Simulation summary

LiInPaSe3 (#11) was studied in r²SCAN+rVV10, where its magnitude of CQ(In) equals 46.0 MHz and its max. NQR freq. (In) equals 7.01 MHz.
Within r²SCAN+rVV10, BaAg2GeTeSe3 (#1) is found to have a magnitude of CQ(Ge) of 6.20 MHz, a max. NQR freq. (Ge) of 0.982 MHz, a principal EFG component Vzz at the Te site of 44.6 ×10²¹ V/m² and an EFG asymmetry parameter η at the Te site of 0.70.